Computed values

CaMg2N2(0001) (P-3m1)/CaMg2Sb2(0001) (P-3m1) interface
functional: r2SCAN+rVV10
W_sep: 0.91 J/m^2
shortest distance across the interface: 2.13 Å
interface dipole potential step ΔV: -1.07 eV

CeO2(110) covered by Sn(100)
functional: r2SCAN+rVV10
remark: this method failed a lab check: a work of adhesion's change between two substrates
W_sep: 1.15 J/m^2
work of adhesion (limited to the metal's work of cohesion): 1.15 J/m^2

Pd13Te3(111) (Fd-3m)/Ta(111) (Im-3m) interface
functional: r2SCAN+rVV10
W_sep: 5.53 J/m^2
shortest distance across the interface: 2.62 Å
contact potential: 0.70 eV

NiF2(101) (P42/mnm)/PbSb2O6(11-20) (P-31m) interface
functional: r2SCAN+rVV10
W_sep: 1.01 J/m^2
shortest distance across the interface: 2.00 Å
interface dipole potential step ΔV: 0.50 eV